## diopside (CaMgSi2O6), (001) facet, terminated by half a plane of O, with O beneath, from the bulk band edges
HSE06 hybrid DFT results
surface ionization energy: 8.32 eV

## (110) RbPN2 surface (space group No. 122)
r²SCAN+rVV10 results
surface ionization energy: 3.91 eV

## (100) K2HOBr surface (space group No. 11), 12.6 Å thick film
DFT-LDA results
surface ionization energy: 4.76 eV

## (0001) Ba2SrTeO6 surface (space group No. 148), terminated by half a plane of Sr, with Ba beneath, from the bulk band edges
r2SCAN meta-GGA results
surface ionization energy: 3.40 eV

## tusionite (MnSn(BO3)2), (01-12) facet, terminated by half a plane of O, with half a plane of B2O2, half a plane of O and MnSn beneath, from the bulk band edges
HSE06 hybrid DFT results
surface ionization energy: 7.81 eV

## ZnInPS (space group R3m), (11-20) surface
r2SCAN meta-GGA results
surface ionization energy: 5.63 eV

## SbO(AsO4) (space group P212121), (011) surface, ending in O over O, As and O, from the bulk band edges
r2SCAN meta-GGA results
surface ionization energy: 8.88 eV

## (100) Rb2SrSnTe4 surface (space group No. 121), 13.0 Å thick film
TPSS results
surface ionization energy: 5.30 eV